First-principles data

PdCoO₂ delafossite, -1.6% equibiaxial strain in (101̄0); PET-OMat-S (machine-learned potential); lowest zone-centre optic mode frequency (negative when imaginary): 155.7 cm-1
BaMg₆Zn₂ (#123); vdW-DF-cx; average volume per atom: 24.4 Å3/atom
LuSc3(BO3)4 (P-1); r2SCAN + SOC; spin splitting of the valence band: 0.00 meV; linear-in-k valence-band spin-splitting parameter: 0.00 eV Å; conduction-band spin splitting: 0.00 meV; conduction-band spin-splitting coefficient α: 0.00 eV Å
CsMgH₃ (#166), Va(Mg) defect, multiplicity 6, Wyckoff letter c, fractional position 0, 0, 0.38; r2SCAN with HSE06 band edges; trap level Et − Ev (0/2+): 1.73 eV; trap depth Ec − Et (0/2+): 1.95 eV; trap level Et − Ev (2−/0): 2.74 eV; trap depth Ec − Et (2−/0): 0.94 eV